First-principles data

Zr2Pd4Au3 (C2/m) / r²SCAN / average partial charge on zirconium by Bader partitioning 1.83 e / average partial charge on palladium by Bader partitioning -0.45 e / average partial charge on gold by Bader partitioning -0.62 e
monoclinic Rb3SiTe3 (#12) / r²SCAN+rVV10 / average partial charge on rubidium by Bader partitioning 0.78 e / average partial charge on silicon by Bader partitioning 0.74 e / average partial charge on tellurium by Bader partitioning -1.03 e
monoclinic CrSr2SbO6 (#12) / r²SCAN+U / average partial charge on strontium by Bader partitioning 1.63 e / average partial charge on chromium by Bader partitioning 1.92 e / average partial charge on antimony by Bader partitioning 3.09 e / average partial charge on oxygen by Bader partitioning -1.38 e
monoclinic Fe4Y3SrO12 (#6) / r²SCAN+U / average partial charge on strontium by Bader partitioning 1.60 e / average partial charge on yttrium by Bader partitioning 2.25 e / average partial charge on iron by Bader partitioning 1.90 e / average partial charge on oxygen by Bader partitioning -1.33 e